{"compound": "Ga2SbSe4", "space_group": "P4/nnc", "system": "temperature: 900, bands: hse06, carriers: holes, doping: 19", "method": "AMSET without the carriers' screening of phonons (r2SCAN's bands fitted to HSE06's, with spin-orbit coupling)", "AMSET hole drift mobility at T = 900 K [cm2/V·s]": 1, "second-best-axis μp at 900 K computed with AMSET [cm2/V·s]": 1, "fraction of hole scattering due to polar phonons in the pure crystal at 900 K [%]": 97, "intrinsic hole–polar-phonon scattering rate at 900 K [per ps]": 576.1, "AMSET-calculated mobility at 900 K for a hole concentration of 10¹⁹ cm⁻³ [cm2/V·s]": 1, "σ (p = 10¹⁹ cm⁻³, 900 K, AMSET) [S/cm]": 1}